According to DFT-HSE06, Li at the Sr position in delta-strontium metasilicate (2i site at (0.41, 0.77, 0.35)) (remark: further charges may be stable) has a (0/-1) defect level above the top of the valence band of 0.68 eV and a (0/-1) defect level below the bottom of the conduction band of 5.51 eV. According to r²SCAN+rVV10 with HSE06 band edges, As at the Ge position in monoclinic germanium monosulfide (#11) (at the defect's most favorable μ limit) (remark: The perfect crystal gains by a distortion that a defect or a carrier set off in another calculation, so it is probably unstable at 0 K, and these numbers are for the undistorted form) has a defect formation energy at the valence band maximum (q = +1) of 0.86 eV. According to r²SCAN+rVV10, MgZn4Se5 (P3m1) has a volume of 23.1 A^3/atom. At the r²SCAN+rVV10 level, Li3LaTe3 (R-3) shows an energy above the ground-state hull of 34 meV/atom, a cohesive energy per atom of 3.77 eV per atom, a calculated density of 4.38 g/cm³ and a SOC-corrected formation energy of -1.390 eV per atom. According to PET-OMat-S (machine-learned potential), tetragonal Pb₃SnSe₄ (#139) has a volume of 29.5 A^3/atom. At the r²SCAN+rVV10 level, the Mo₅Si₃(100)/NbAs(001) interface shows a minimum interfacial distance of 2.54 angstrom. According to DFT-HSE06, monoclinic SrGe₅(P₂Se₆)₃ (#7) has a theoretical fundamental gap including spin–orbit effects of 2.03 eV. According to r²SCAN+U, monoclinic CsRb₂UCl₆ (#14) has a magnetic polarization J of 0.093 T. At the DFT-r2SCAN level, trigonal Cs₃NaCr₂O₈ (#164) shows a per-axis rms displacement of Cs atoms from equilibrium at 298 K of 0.156 angstrom, a per-axis rms displacement of Na atoms from equilibrium at 298 K of 0.154 angstrom, a per-axis rms displacement of Cr atoms from equilibrium at 298 K of 0.123 angstrom and a per-axis rms displacement of O atoms from equilibrium at 298 K of 0.178 angstrom. According to DFT-r2SCAN, cubic Co₃PtN (#221) has a Drude plasma energy ħΩ_p of 3.57 eV, a root-mean-square Fermi velocity of 2.43 ×10⁵ m/s, a figure of merit ρ_0λ of 11.2 ×10⁻¹⁶ Ω m² and a spin polarization P of the electric current of -10 %. According to DFT-r2SCAN, trigonal Zr₃TiBi₂As₂ (#156) has a calculated density of 8.272 g/cm³, a mean distance to the closest neighbouring atom of 2.726 angstrom, a lattice parameter along the a axis of 3.922 angstrom, a lattice constant c of 13.40 angstrom and an avg. NN distance at the As site (6 neighbors) of 2.654 angstrom. According to r²SCAN+rVV10, orthorhombic BaSr₂SnS₄ (#74) has a ∂E_g/∂p of -89.5 meV/GPa, a theoretical band gap volume deformation potential of 4.80 eV, a theoretical volume deformation potential of the minimum direct band gap of 0.52 eV and a B of 53.6 GPa. At the DFT-r2SCAN level, amorphous W64Mo36 (remark: a learned potential made the glass; some cells are partly ordered) shows a harmonic c_V at 100 K of 0.113 J/(g K), a harmonic c_V at 150 K of 0.137 J/(g K), a harmonic c_V at 200 K of 0.148 J/(g K), a harmonic c_V at 250 K of 0.153 J/(g K), a harmonic c_V at room temperature of 0.156 J/(g K) and a harmonic c_V at 400 K of 0.160 J/(g K). According to DFT-r2SCAN, TmSnGe (Cmcm) has an unscreened free-carrier plasma energy ħω_p of 5.53 eV, a smallest eigenvalue of the unscreened plasma frequency tensor of 3.83 eV, an energy of the lowest plasmon mode of 15.13 eV, a quasi-static Q_LSPR (−ε_1/ε_2) at 633 nm of 0.13, an opaque-surface solar absorptance α_sol of 39 % and a light transmittance τ_v of a 10 nm layer of 27 %. According to DFT-r2SCAN, orthorhombic LaIr₂Sn₄ (#62) has a formation enthalpy of -0.60 eV per atom. According to r²SCAN with HSE06 band edges, Ir₃W on top of ZrO₂ (remark: a learned potential made the glass; doubtful) has a p-type Schottky barrier of 3.292 eV. At the DFT-r2SCAN level, tetragonal Li₂Sc₂NiPdPb₂ (#115) shows an in-plane (ab) electron effective mass of 1.5 m_e and an effective mass of electrons along the crystallographic c axis of 0.69 m_e. According to r²SCAN+rVV10, KNpTe2 (R-3m) has an in-plane (ab) electron effective mass of 0.35 m_e and an effective mass of electrons along the crystallographic c axis of 0.79 m_e. According to DFT-r2SCAN, cubic ErGa₃ (#221) has an Er 5d PDOS per atom integrated over occupied states of 2.5, a DOS-weighted average of E − E_F over occupied Er 5d states of -2.81 eV, a Ga 4s PDOS per atom integrated over occupied states of 1.1, a DOS-weighted average of E − E_F over occupied Ga 4s states of -6.15 eV, a Ga 4p PDOS per atom integrated over occupied states of 1.9 and a DOS-weighted average of E − E_F over occupied Ga 4p states of -3.38 eV. According to DFT-r2SCAN, monoclinic Pd₂Au₅Zn₅ (#12) has a σ_abs/V for a small spherical nanoparticle in water at λ = 400–700 nm of 24 μm²/μm³ and a σ_abs/V for a small spherical nanoparticle in water at λ = 700–1350 nm of 2.2 μm²/μm³. According to DFT-r2SCAN, monoclinic Pr₄Cu₂Te₃ (#12) (remark: 4f moments left out) has a magnetization M of 0.00 Bohr magnetons per atom. At the r²SCAN+rVV10 level, rhombohedral In₇S₁₀ (#155) (at a temperature of 600 K) shows a κ_lat (a axis) of 0.52 W/m-K, a b-axis lattice thermal conductivity of 0.52 W/m-K and a κ_ph ∥ c of 0.85 W/m-K. According to DFT (LDA), tetragonal GaAl₂As₃ (#119) (biaxially strained by -1.2% in the (110) plane) has a theoretical lowest direct bandgap of 1.229 eV. At the r²SCAN0 level, Nb3Se5Cl7 (P21/m) shows a theoretical band gap of 3.19 eV. When it is measured, the band gap is 1.49 eV (monoclinic, 300 K).